Computed values

With vdW-DF3-opt1, we obtain for Cs3Au2I (P4/mmm, No. 123) a cell volume V of 235.3 Å³ and a number of formula units Z of 1.
With PET-MAD-S 1.6 (machine-learned potential), we obtain for CaMgCuS3 (P-62c) a unit cell volume (Z = 2) of 250.6 Å³ and a volume per atom of 20.89 Å³.